Calculated properties

We ran DFT (LDA) on TiS [P63/mmc, No. 194] ((10-10) in-plane biaxial strain of -2.4%, no out-of-plane cell relaxation) and found that its lowest zone-center optical phonon frequency (negative if imaginary) is 284.9 cm^-1.
When Ba2AuAs [Fm-3m, No. 225] (fixed Ba2AuSb cell) is calculated with GAM, the lowest zone-center optical phonon frequency (negative if imaginary) is 42.72 cm^-1.
When In4AlAs2Sb3 [Imm2] is calculated with PET-OMAD-S (machine-learned potential), the lowest zone-center optical phonon frequency (negative if imaginary) is 34.86 cm^-1, the lattice thermal conductivity (κxx + κyy + κzz)/3 at 300 K is 6.219 W m⁻¹ K⁻¹ and the lattice thermal conductivity (κxx + κyy + κzz)/3 at 300 K with one isotope per element is 6.234 W m⁻¹ K⁻¹.
We ran PBEsol+D3 on CdIn2SnN4 [I-42m, No. 121] and found that its lowest zone-center optical phonon frequency (negative if imaginary) is 100.2 cm^-1.
When Zr4GaSiC2 [P-6m2] is calculated with PET-OMAD-S (machine-learned potential), the lowest zone-center optical phonon frequency (negative if imaginary) is 74.94 cm^-1.
When ZrIr2Zn [P4/mmm, No. 123] (+1.5% biaxial strain parallel to (110)) is calculated with PET-OMat-S (machine-learned potential), the lowest zone-center optical phonon frequency (negative if imaginary) is 109.2 cm^-1.
We ran SevenNet-l3i5 (machine-learned potential) on Hf2GeN [P63/mmc, No. 194] (+1.2% biaxial strain parallel to (0001)) and found that its lowest zone-center optical phonon frequency (negative if imaginary) is 50.63 cm^-1.
When GaAl2Sb3 [I-4m2, No. 119] (at 0.5 GPa) is calculated with DFT-PBEsol, the lowest zone-center optical phonon frequency (negative if imaginary) is 54.31 cm^-1, the lattice thermal conductivity (κxx + κyy + κzz)/3 at 300 K is 31.14 W m⁻¹ K⁻¹, the in-plane (⊥ c) lattice thermal conductivity at 300 K is 32.45 W m⁻¹ K⁻¹ and the lattice thermal conductivity (κxx + κyy + κzz)/3 at 300 K with one isotope per element is 31.77 W m⁻¹ K⁻¹.
When MgAgSe2O6 [C2/m, No. 12] is calculated with DFT-PBEsol, the lowest zone-center optical phonon frequency (negative if imaginary) is 98.70 cm^-1.
We ran PET-OMat-S (machine-learned potential) on SrMg2PtZn [I4mm, No. 107] and found that its lowest zone-center optical phonon frequency (negative if imaginary) is 77.68 cm^-1.
We ran DFT-PBEsol on Ga4C3 [R-3m, No. 166] and found that its lowest zone-center optical phonon frequency (negative if imaginary) is 95.02 cm^-1.
We ran GFN1-xTB (tight binding) on In6As5Sb [Pmm2, No. 25] and found that its lowest zone-center optical phonon frequency (negative if imaginary) is -29.25 cm^-1.